Simulation summary

Ge2Te3 (space group R-3m) by rev-vdW-DF2 -> ionisation energy of a free-standing layer 5.10 eV, vacuum level difference across the freestanding monolayer 0.00 eV, theoretical ΔEg (free-standing 1L − bulk) 0.00 eV, areal magnetization of an isolated monolayer 0 μB per nm²